La₂Pd₃PtIn₂ (P3m1); DFT-r2SCAN; Fermi-level DOS projected onto La 5d orbitals (per eV per La atom) 0.55; Fermi-level DOS projected onto La 4f orbitals (per eV per La atom) 0.070; Fermi-level DOS projected onto Pd 4d orbitals (per eV per Pd atom) 0.15; Fermi-level DOS projected onto Pt 5d orbitals (per eV per Pt atom) 0.17; Fermi-level DOS projected onto In 5s orbitals (per eV per In atom) 0.044; Fermi-level DOS projected onto In 5p orbitals (per eV per In atom) 0.61
La4CoBiSb (Cmcm); r²SCAN+rVV10; Fermi-level DOS projected onto La 5d orbitals (per eV per La atom) 0.95; Fermi-level DOS projected onto La 4f orbitals (per eV per La atom) 0.092; Fermi-level DOS projected onto Co 3d orbitals (per eV per Co atom) 0.24; Fermi-level DOS projected onto Bi 6s orbitals (per eV per Bi atom) 0.006; Fermi-level DOS projected onto Bi 6p orbitals (per eV per Bi atom) 0.10; Fermi-level DOS projected onto Sb 5s orbitals (per eV per Sb atom) 0.006
Pd₉Al₂Bi (P4/mmm); DFT-r2SCAN; Fermi-level DOS projected onto Pd 4d orbitals (per eV per Pd atom) 0.64; Fermi-level DOS projected onto Al 3p orbitals (per eV per Al atom) 0.16; Fermi-level DOS projected onto Bi 6s orbitals (per eV per Bi atom) 0.020; Fermi-level DOS projected onto Bi 6p orbitals (per eV per Bi atom) 0.27
La₂Pd₂Zn (P4/mbm); DFT-r2SCAN; Fermi-level DOS projected onto La 5d orbitals (per eV per La atom) 0.88; Fermi-level DOS projected onto La 4f orbitals (per eV per La atom) 0.090; Fermi-level DOS projected onto Pd 4d orbitals (per eV per Pd atom) 0.087; Fermi-level DOS projected onto Zn 3d orbitals (per eV per Zn atom) 0.005
Sc₄FePd₃ (P4/mmm); DFT-r2SCAN; Fermi-level DOS projected onto Sc 3d orbitals (per eV per Sc atom) 0.59; Fermi-level DOS projected onto Fe 3d orbitals (per eV per Fe atom) 1.49; Fermi-level DOS projected onto Pd 4d orbitals (per eV per Pd atom) 0.17
Sc2Mg2Zn15 (R-3m); DFT-r2SCAN; Fermi-level DOS projected onto Sc 3d orbitals (per eV per Sc atom) 0.97; Fermi-level DOS projected onto Zn 3d orbitals (per eV per Zn atom) 0.006
Yb₂SnNbO₆ (C2/m); DFT-r2SCAN; Fermi-level DOS projected onto Yb 5d orbitals (per eV per Yb atom) 0.042; Fermi-level DOS projected onto Yb 4f orbitals (per eV per Yb atom) 5.07; Fermi-level DOS projected onto Sn 5s orbitals (per eV per Sn atom) 0.002; Fermi-level DOS projected onto Sn 5p orbitals (per eV per Sn atom) 0.068; Fermi-level DOS projected onto Nb 4d orbitals (per eV per Nb atom) 0.074; Fermi-level DOS projected onto O 2p orbitals (per eV per O atom) 0.035
La₃PtSi₃ (C2/m); DFT-r2SCAN; Fermi-level DOS projected onto La 5d orbitals (per eV per La atom) 0.52; Fermi-level DOS projected onto La 4f orbitals (per eV per La atom) 0.053; Fermi-level DOS projected onto Pt 5d orbitals (per eV per Pt atom) 0.17; Fermi-level DOS projected onto Si 3p orbitals (per eV per Si atom) 0.19